AgAl<sub>6</sub>Co [P-6m2] / PBEsol / volume of the unit cell: 124.7 Å³ / number of formula units Z: 1